Simulation summary

r2SCAN meta-GGA gives a (001) slab of monoclinic SnGa4O8 [C2/m, #12] (O-terminated, with Ga beneath) a surface energy of 1.2 J/m². r2SCAN meta-GGA predicts that a-Co4B (remark: a learned potential made the glass; this method failed its lab check) has a vibrational thermal conductivity at 300 K of 0.94 W/(m K). r2SCAN+rVV10 gives tetragonal ErW(CN)8·4H2O [P4/nmm, #129] a hole mass (in the ab plane) of 17 m_e and a hole mass (along c) of 22 m_e. r2SCAN meta-GGA gives Y5ScGa2O2 [Amm2] (+1.5% shear strain between [010] and [100]) a mean distance to the nearest neighbour of 2.490 Å, a shortest distance from Y to its first shell of neighbours of 2.424 Å and a longest distance from Y to its first shell of neighbours of 2.487 Å. r2SCAN+rVV10 gives orthorhombic Ca3Se2S [Immm, #71] a gap slope with pressure of -43.3 meV/GPa, a calculated gap slope with log volume of 2.45 eV, a calculated least direct gap slope with log volume of 1.12 eV and a hydrostatic bulk modulus of 56.7 GPa. r2SCAN meta-GGA gives hexagonal AlNiHo [P-62m, #189] a states at the Fermi level of 0.76 per eV per atom. r2SCAN meta-GGA predicts that monoclinic NaTmS2O8 [P21/m, #11] has a static permittivity of 7. Boltzmann equation in PET-MAD, on a structure that the potential relaxed and DFT didn't predicts that tetragonal ZnMgO2 [P-4m2, #115] (temperature: 300, grain: 20) has a mean lattice thermal conductivity at 300 K by the Boltzmann equation in a learned potential of 39.53 W/(m K), a lattice thermal conductivity in its best direction at 300 K by the Boltzmann equation in a learned potential of 43.64 W/(m K), a lattice thermal conductivity in its worst direction at 300 K by the Boltzmann equation in a learned potential of 31.29 W/(m K), a ratio of the best direction's lattice thermal conductivity to the worst's at 300 K by the Boltzmann equation in a learned potential of 1.39, a mean lattice thermal conductivity with one isotope of each element at 300 K by the Boltzmann equation in a learned potential of 43.04 W/(m K) and a mean width of the phonons, as a share of their frequency, at 300 K by the Boltzmann equation in a learned potential of 0.85 %.